Calculated properties

formula & symmetry & functional & remark & result & observed \\
\hline
Mn2NiSb6 & P-31m & r²SCAN & - & plasma energy 2.57 eV; root-mean-square Fermi velocity 3.83 ×10⁵ m/s; λ × ρ_0 30.1 ×10⁻¹⁶ Ω m²; minimum unscreened plasma frequency 2.43 eV; largest intraband plasma frequency 2.84 eV; ρ_0λ along the best axis 24.4 ×10⁻¹⁶ Ω m² & - \\
Heusler YPd2Sn & - & r²SCAN & - & bare Drude plasma energy 4.56 eV; lowest volume plasmon energy E_p 12.77 eV; LSPR quality factor −ε′/ε″ (λ = 633 nm) 0.42; solar energy absorption of an opaque layer 44 %; T_lum (film thickness 10 nm) 42 %; average interband dielectric loss factor ε″ over the 800–2500 nm band 29 & - \\
amorphous Zr84Hf10La6 oxynitride with 8% N & - & r2SCAN+rVV10 & a learned potential made the glass & optical dielectric constant 4.87; ε_static 24.9 & - \\
Y2ZnGeN4 & I-4 & HSE06 & - & average volume per atom 14.5 Å3/atom & - \\
UO3 & Pnma & r²SCAN & - & calculated energy band gap 2.08 eV & UO3 (phase not stated): band gap 2.3 eV \\
PaUAs4 & P4mm & r²SCAN & - & (ρλ)_max (worst transport axis) 94.2 ×10⁻¹⁶ Ω m² & - \\
CaLa2Ag6 & P6/mmm & r²SCAN & metallic, and in good metals electrons carry most of the heat & B/G ratio 3.88; speed of longitudinal sound waves 3.16 km/s; transverse acoustic velocity 1.38 km/s; v_m 1.56 km/s; Debye temperature θ_D 160 K; minimum lattice thermal conductivity 0.39 W/m·K & - \\
Be2PN3 & Cmc2_1 & AMSET without the carriers' screening of phonons (r2SCAN's bands fitted to HSE06's, with spin-orbit coupling) & - & AMSET hole drift mobility at T = 600 K 23 cm²/(V s); maximum p-type power factor at 600 K from AMSET 10.8 μW/(cm K²); thermoelectric power from AMSET for 10¹⁹ holes/cm³ at 600 K 415 uV/K; p-type zT_max at 600 K for an assumed κ_lat 0.44; hole mobility μ_h at 600 K along the second-highest-mobility axis (AMSET) 22 cm²/(V s); inverse hole lifetime due to polar phonons in the impurity-free crystal at 600 K 64.7 per ps & - \\